CoNiCu6 in P4/mmm, on the lattice of NiPtCu6
functional: r2SCAN
net magnetization: 0.22 μB per atom

KAlTe2 in C2/c
functional: r2SCAN+rVV10
net magnetization: 0.00 μB per atom

Li8Te3S in I4/mmm
functional: r2SCAN
net magnetization: 0.00 μB per atom

Sr<sub>2</sub>Ir, thin film exposing the (110) face, about 8 Å thick, with cobalt in place of the outermost iridium
functional: PBEsol
net magnetization: 0.27 μB per atom

TiIrGe in Pnma, no. 62
functional: r2SCAN
net magnetization: 0.00 μB per atom

BeSi<sub>2</sub>O<sub>5</sub> in P2/c, no. 13
functional: r2SCAN
net magnetization: 0.00 μB per atom

Zr3GeO8 in I-42m
functional: PBE0
net magnetization: 0.00 μB per atom

NaSi<sub>2</sub>P<sub>3</sub> in Cc, no. 9
functional: r2SCAN+rVV10
net magnetization: 0.00 μB per atom

GdRuB<sub>2</sub> in Pnma, no. 62
functional: r2SCAN
net magnetization: 1.66 μB per atom

Sc<sub>2</sub>MoN<sub>4</sub> in Fd-3m, no. 227
functional: r2SCAN
net magnetization: 0.00 μB per atom

CaBi4Cu3O12 in Im-3
functional: r2SCAN+U
net magnetization: 0.00 μB per atom

BaLa<sub>3</sub>Y<sub>2</sub>ScHfO<sub>12</sub> in P-1, no. 2
functional: r2SCAN
net magnetization: 0.00 μB per atom

La<sub>6</sub>PtAg in I4/mmm, no. 139
functional: r2SCAN
net magnetization: 0.00 μB per atom

LaMo<sub>3</sub>N<sub>5</sub> in Pma2, no. 28
functional: r2SCAN
net magnetization: 0.00 μB per atom

WCo3 in P-6m2
functional: PBEsol
net magnetization: 0.92 μB per atom

ZrNb<sub>2</sub>VN<sub>4</sub> in P2/m, no. 10, collinear AFM, moments changing sign from one (010) plane to the next
functional: PBEsol
net magnetization: 0.00 μB per atom

CsOsBr<sub>6</sub> in R-3m, no. 166, P = 1 GPa
functional: r2SCAN
net magnetization: 0.38 μB per atom

V<sub>2</sub>Zn in P2<sub>1</sub>/m, no. 11
functional: r2SCAN
net magnetization: 0.41 μB per atom

PuIF in P4/nmm, no. 129
functional: r2SCAN+rVV10
net magnetization: 0.00 μB per atom

La<sub>6</sub>MnZnN<sub>2</sub> in I4/mmm, no. 139
functional: LDA
net magnetization: 0.31 μB per atom

Na4MgWO6 in C2/m
functional: r2SCAN+rVV10
net magnetization: 0.00 μB per atom

Ca<sub>3</sub>Ga<sub>2</sub>Si<sub>3</sub>O<sub>12</sub> garnet
functional: r2SCAN+rVV10
net magnetization: 0.00 μB per atom

Mn<sub>2</sub>GeCl<sub>6</sub> in C2/m, no. 12, magnetic ordering: 90° spiral
functional: r2SCAN+rVV10
net magnetization: 0.00 μB per atom

(010)-oriented MnFe<sub>6</sub>Al<sub>5</sub> surface in Cmmm, no. 65, 12.0 Å thick
functional: PBEsol
net magnetization: 0.55 μB per atom